First-principles data

magnesium platinum silicide MgPt2Si2 (C2/m, #12), (010) face, thickness t = 3.4 Å
functional: DFT (PBEsol)
work function: 4.7 eV

Ca5Rh2Sn intermetallic (I4/mcm, #140)
functional: DFT (r2SCAN)
ρλ along the worst axis: 157 ×10⁻¹⁶ Ω m²

Y5Pd2In4 intermetallic (Pbam, #55)
functional: DFT (r2SCAN)
ρλ along the worst axis: 47.0 ×10⁻¹⁶ Ω m²

sodium triniobate (Ibam, #72), holes
functional: r²SCAN+SOC
S at carrier concentration 1e+18 cm⁻³ and T = 300 K: 701 uV/K
S at carrier concentration 1e+19 cm⁻³ and T = 300 K: 503 uV/K
S at carrier concentration 1e+20 cm⁻³ and T = 300 K: 304 uV/K
S at carrier concentration 1e+21 cm⁻³ and T = 300 K: 106 uV/K

beryllium tantalum nitride BeTa3N4 (R3m, #160)
functional: a learned potential, on a structure that the potential relaxed and DFT didn't
volume of the MLFF-optimized structure without DFT optimization: 10.05 Å^3/atom
MLFF formation energy E_form of the MLFF-optimised structure without DFT re-optimisation: -1.156 eV/atom
MLIP energy above competing phases (MLIP-relaxed structure, no DFT relaxation): 82 meV atom⁻¹

HfZrTi2Pd4Cu4Al4 (I-42m)
functional: DFT (PBEsol)
volume: 15 Å^3/atom

BaAgAuBi2 intermetallic (P21/m, #11), (001) face, a half-occupied layer of Ag termination above 2 Bi
functional: r²SCAN+rVV10
work function: 4.4 eV

strontium selenide Sr5Se7 (P-1, #2)
functional: r²SCAN+rVV10
VB1–VB2 splitting: 0.11 eV

Ti2CN (R-3m, #166)
functional: DFT (r2SCAN)
a-axis resistivity at 300 K: 13 μΩ cm
electrical resistivity along the c axis at 300 K: 14 μΩ cm

RbSbSe2 (P-1)
functional: hybrid DFT (HSE06)
calculated minimum direct band gap: 2.28 eV
calculated band-gap energy (incl. SOC): 2.14 eV

C14H10CuO4 (P21/c, #14)
functional: r²SCAN+rVV10
oxygen 2p occupation number per atom: 4.7
occupied O 2p band centre relative to the VBM: -4.35 eV

LaAu2(SO4)4 (C2/m, #12)
functional: DFT (r2SCAN)
single-crystal elastic constant C46: 6.8 GPa

ZrPt4Zn3 intermetallic (Pmma, #51)
functional: DFT (r2SCAN)
dNN(Pt–Zn): 2.70 Å
dNN(Zr–Pt): 2.77 Å

KLiO (Cmce), (001) surface, 9.6 Å film
functional: hybrid DFT (HSE06)
surface EA: 1.6 eV

Mn3Al10 intermetallic (P63/mmc, #194), single selenium impurity atom
functional: DFT (r2SCAN)
remark: it replaces Al; with a chemical potential of -0.1 eV for the replaced atom
E_sol relative to the pure solute element: 0.71 eV

beta-gallium(III) oxide, calcium-indium pair (Ca_{Ga}–In_{Ga})
functional: DFT (r2SCAN)
Eb (> 0 is attractive) for Ca_{Ga}× + In_{Ga}× → (Ca_{Ga}-In_{Ga})×: 0.01 eV
Eb (> 0 is attractive) for Ca_{Ga}′ + In_{Ga}× → (Ca_{Ga}-In_{Ga})′: 0.02 eV